Simulation summary

rev-vdW-DF2 run on ZrI4 in P2/c finished: volume of the conventional unit cell (Z = 2) = 403.9 Å³